Y$_{2}$Co$_{2}$Cu (101) in Immm, Y termination above 2 Co
functional: r²SCAN
work function Φ: 2.44 eV

Cs$_{2}$Cr(SO$_{4}$)$_{2}$·6H$_{2}$O in P2$_{1}$/c
functional: r2SCAN+U
splitting between the top valence band and the next same-spin band: 0.00 eV

BaAl$_{4}$Se$_{7}$ in Pc
functional: HSE06
calculated smallest direct gap: 3.49 eV
density ρ: 4.09 g/cm^3
formation energy with respect to competing phases: 26 meV/atom

Mg$_{6}$ZnGa in Amm2
functional: r²SCAN
maximum ρλ over the transport axes: 12.9 ×10⁻¹⁶ Ω m²

Ti4SnN2Se in P-6m2
functional: r²SCAN
density of states at the Fermi level: 0.52 per eV per atom

C$_{14}$H$_{20}$BN in P2$_{1}$/m
functional: r2SCAN with spin–orbit coupling
valence-band spin splitting: 0.00 meV
spin-splitting coefficient α$_{VB}$: 0.00 eV Å
conduction-band spin splitting Δ$_{c}$: 0.00 meV
coefficient α of the linear-in-k spin splitting in the conduction band: 0.00 eV Å

NiPd2Zn in P4/mmm, u: 5.0, double counting: fixed, bands: r2scan, kelvin: 600
functional: r2SCAN+DMFT at 600 K with U = 5 eV and a fixed double counting
smaller of the magnetic-ion shares of the valence and conduction band edge states in DMFT, taken as 0 when no gap exists or a wide band sets it: 0.00 %

Sc6SnTe5 in C2/m
functional: r2SCAN+rVV10
N(E$_{F}$) with SOC: 0.58 per eV per atom

AgIrCl6 in C2
functional: HSE06
magnitude of the largest Ir magnetic moment within atomic spheres: 0.59 Bohr magnetons
magnitude of the largest Ag magnetic moment within atomic spheres: 0.37 Bohr magnetons
magnitude of the largest Cl magnetic moment within atomic spheres: 0.13 Bohr magnetons

LiRuBr$_{6}$ in C2/m
functional: r2SCAN+rVV10
closest Ru–Br contact distance: 2.44 Å
closest Li–Br contact distance: 2.58 Å

Cs$_{2}$UO$_{2}$Cl$_{4}$ (cesium uranyl chloride) in C2/m
functional: r2SCAN+rVV10
specific heat c$_{v}$ at 298 K: 0.301 J/g·K

Ti2VO6 in P42/mnm
functional: r2SCAN+U
occupation n_3d per Ti atom: 1.8
DOS-weighted average of E − E$_{VBM}$ over occupied Ti 3d states: -4.27 eV
occupation n_3d per V atom: 2.9
DOS-weighted average of E − E$_{VBM}$ over occupied V 3d states: -3.31 eV
occupation n_2p per O atom: 4.9
DOS-weighted average of E − E$_{VBM}$ over occupied O 2p states: -3.46 eV

Pb3Bi2S6 in C2/m
functional: r2SCAN+rVV10 shifted to the HSE06 gap
589 nm index of refraction with vibration direction nearly normal to (001): 4.06
index of refraction at 589 nm along a principal axis tilted 9° from a: 4.50
refractive index n$_{b}$ at 589 nm: 4.96

rock-salt rubidium chloride
functional: r2SCAN+rVV10
hull distance: 0.0 meV/atom
atomisation energy per atom: 3.35 eV per atom
density ρ: 2.86 g/cm^3
experiment: cohesive energy 639 kJ/mol (heats of formation), density 2.76 g/cm³ (NaCl type)

InGa$_{3}$NP$_{2}$As in Pmm2, -1.5% biaxial strain in the (001) plane
functional: LDA
cell volume per atom: 18.7 Å^3/atom

monoclinic YAM, native Y interstitial
functional: r2SCAN with HSE06 band edges
ε(0/−1) − E$_{v}$: 5.42 eV
E$_{c}$ − ε(0/−1): 0.62 eV
ε(−1/−2) − E$_{v}$: 5.70 eV
E$_{c}$ − ε(−1/−2): 0.34 eV
ε(−2/−3) − E$_{v}$: 5.74 eV
E$_{c}$ − ε(−2/−3): 0.29 eV

Y$_{2}$Fe$_{5}$Si$_{4}$ in Fmmm
functional: r2SCAN with spin–orbit coupling
total spin magnetisation (μ₀M_spin): 0.17 T

MgMnVS$_{4}$ in Imm2
functional: r²SCAN
closest V–S contact distance: 2.39 Å
closest Mg–S contact distance: 2.41 Å
closest Mn–S contact distance: 2.44 Å

Na$_{3}$Tl$_{3}$VI$_{8}$ in R$\bar{3}$m
functional: r2SCAN+U+rVV10
⟨q$_{Bader}$⟩(Na): 0.86 e
⟨q$_{Bader}$⟩(Tl): 0.60 e
⟨q$_{Bader}$⟩(V): 1.25 e
⟨q$_{Bader}$⟩(I): -0.70 e

BiF$_{4}$ in I4$_{1}$/amd
functional: r²SCAN
spectral reflectance R(λ) at 450 nm: 6 %
spectral reflectance R(λ) at 550 nm: 7 %
spectral reflectance R(λ) at 633 nm: 3 %
spectral reflectance R(λ) at 650 nm: 3 %

BaPtS$_{3}$ in P6$_{3}$/mmc
functional: r²SCAN
absolute value of the nuclear quadrupole coupling constant of sulfur: 28.1 MHz
highest pure quadrupole resonance frequency of sulfur: 14.1 MHz

MnCoNiSb in F$\bar{4}$3m
functional: r²SCAN
spectral reflectance R(λ) at 450 nm: 45 %
spectral reflectance R(λ) at 550 nm: 51 %
spectral reflectance R(λ) at 633 nm: 54 %
spectral reflectance R(λ) at 650 nm: 54 %

CuTi$_{2}$Te$_{4}$ in Fd$\bar{3}$m
functional: r2SCAN+rVV10
bulk modulus: 66 GPa

Fe$_{7}$Pb in I4/mmm
functional: HSE03
calculated band gap: 0.00 eV

ordered Mg$_{0.75}$Hg$_{0.25}$Se in P$\bar{4}$3m
functional: DD-RSH-CAM with spin-orbit coupling
calculated band gap: 2.90 eV

AgLi$_{2}$AsS$_{4}$ in I$\bar{4}$2m
functional: PBEsol
cell volume per atom: 20.3 Å^3/atom

Co$_{4}$Ni$_{3}$ in Cm
functional: PET-OMat-S (machine-learned potential)
Voigt–Reuss–Hill shear modulus: 96.49 GPa
aggregate Young's modulus Y (VRH): 245.1 GPa
Poisson's ratio (Voigt–Reuss–Hill average): 0.270
polycrystalline longitudinal sound velocity: 5.820 km/s
polycrystalline transverse sound velocity: 3.266 km/s
Θ$_{D}$ (elastic): 489.5 K

Fm-3m Tl2PtCl6(111) on Fd-3m Si(111)
functional: r2SCAN+rVV10 with HSE06 band edges
valence-band offset (film minus the substrate): -0.939 eV
conduction-band offset (film minus the substrate): 0.506 eV

C$_{7}$H$_{6}$AgNO$_{2}$ in Pna2$_{1}$
functional: r2SCAN+rVV10
occupation n_2p per N atom: 4.1
DOS-weighted average of E − E$_{VBM}$ over occupied N 2p states: -6.45 eV
occupation n_1s per H atom: 0.6
DOS-weighted average of E − E$_{VBM}$ over occupied H 1s states: -6.84 eV

Pt$_{3}$In$_{2}$Cu in P$\bar{3}$m1
functional: PBEsol
lowest optical-branch frequency at the BZ center (negative for an imaginary mode): 47.23 cm-1
ab-plane electron-phonon resistivity at room temperature: 24.92 μΩ·cm
ρ$_{c}$ (phonon-limited, 300 K): 19.47 μΩ·cm
electron-phonon coupling constant λ: 0.698
mean free path l$_{e}$ of conduction electrons at room temperature: 6.380 nm

La2Ni3Sb4 in P-4m2
functional: r²SCAN
closest Ni–Sb contact distance: 2.47 Å
closest La–Ni contact distance: 3.37 Å

Fr$_{2}$CuBrCl$_{6}$ in I4/mmm
functional: r2SCAN+rVV10
electron band mass: 0.46 mₑ